Simulation summary

ordered Zr0.5Ti0.5N in #10 was studied in PET-OMAD-S (machine-learned potential), where its unit-cell volume equals 169.1 Å³, its number of atoms in the cell equals 16 and its volume per atom equals 10.57 Å³.

Within r2SCAN+D4, XeF4 in #14 is found to have a volume of the unit cell of 162.6 Å³, a number of atoms in the cell of 10 and a volume per atom of 16.26 Å³.

Within PET-OMat-S (machine-learned potential), C3Si2 in #160 is found to have a unit-cell volume (hexagonal axes) of 296.7 Å³ and a number of formula units Z of 6.

TaIr5Al4 in P4/mmm was studied in r2SCAN+rVV10, where its unit cell volume (Z = 1) equals 137.7 Å³ and its volume per atom equals 13.77 Å³.

ordered Ge0.25Si0.75 in #115 was studied in PBEsol, where its conventional cell volume (4 atoms) equals 83.06 Å³.

Within HSE06, CoPtAl2 in #4 (remark: doubtful) is found to have a unit cell volume of 109.2 Å³ and a number of atoms in the cell of 8.

zinc-blende InSb in #216 was studied in PBE, where its volume of the unit cell (8 atoms) equals 295.6 Å³ and its volume per atom equals 36.95 Å³.

Within OFR2, ScAgGa in P-6m2 is found to have a unit-cell volume of 53.78 Å³, a number of atoms in the cell of 3 and a volume per atom of 17.93 Å³.

Ni2PtCu in I4/mmm was studied in r2SCAN, where its cell volume V (Z = 2) equals 96.48 Å³.

Within r2SCAN, MnGe2Se4 in #62 is found to have a volume of the unit cell of 714.0 Å³ and a number of formula units Z of 4.

B11 TiAg in P4/nmm was studied in EAM (force field), where its volume of the unit cell equals 70.80 Å³ and its number of atoms in the cell equals 4.

Within AM05, ZrZnGa2 in #123 is found to have a volume of the conventional unit cell (Z = 1) of 64.69 Å³.

Within MS1, Ti4Fe5Ga in #123 is found to have a cell volume V of 125.4 Å³ and a number of formula units Z of 1.

La8Bi2SbAs3Te2 in #2 was studied in PET-OMat-S (machine-learned potential), where its cell volume (Z = 1) equals 532.1 Å³.

Pd6AgSb in P4/mmm was studied in r2SCAN, where its volume of the unit cell (Z = 1) equals 126.5 Å³.

Mg4SO3 in #221 was studied in PBEsol, where its unit cell volume (Z = 1) equals 93.24 Å³ and its volume per atom equals 11.66 Å³.